First-principles data

At the HSE06 with spin–orbit coupling level, Al$_{2}$CaSi$_{2}$ (space group P-3m1, no. 164) shows a S (undoped, 300 K) of -41 uV/K, a S (undoped, 600 K) of -50 uV/K and a S (undoped, 900 K) of -51 uV/K.
At the r2SCAN level, Y2Mg2Ru (space group I4/mmm) shows a C$_{11}$ of 127 GPa, a C$_{12}$ of 26.7 GPa, a C$_{13}$ of 41.5 GPa, a C$_{33}$ of 55.5 GPa, a C$_{44}$ of 41.1 GPa and a C$_{66}$ of 25.1 GPa.
At the r2SCAN+rVV10 level, BaIn$_{2}$Te$_{4}$ (space group P4/nbm, no. 125) (300 K) shows a frequency ω at which the normalized cumulative κ$_{L}$ reaches 50% of 26 cm^-1 and a frequency ω at which the normalized cumulative κ$_{L}$ reaches 90% of 80 cm^-1.
According to r2SCAN, Zr3Zn4Se (space group I4/mcm) has an average net Bader charge per Zr atom of 1.42 e, an average net Bader charge per Zn atom of -0.71 e and an average net Bader charge per Se atom of -1.41 e.
At the r2SCAN+U+rVV10 level, Br$_{6}$Cs$_{2}$MoTl (space group Fm-3m, no. 225) shows an E$_{hull}$ of 27 meV atom⁻¹, a calculated density of 4.71 g/cm3 and a spin-orbit-corrected formation energy per atom of -1.377 eV atom⁻¹.
At the PBEsol level, CuInTeS (space group Cc) shows a polycrystalline shear wave velocity of 2.028 km/s and a Debye temperature from elastic constants of 232.2 K.
According to r2SCAN+rVV10 with HSE06 band edges, phosphorus on the sulfur site (P$_\text{S}$) in HgIn$_{4}$P$_{4}$S (space group R3m, no. 160) (at the chemical potential limit most favorable to the defect) has a formation energy (charge +1, Fermi level at VBM) of 0.81 eV and a formation energy (charge -1, Fermi level at VBM) of 1.13 eV.
At the HSE06 level, Y8(CN2)3N6 (space group P-31m) shows a ΔH$_{f}$ of -1.3 eV atom⁻¹.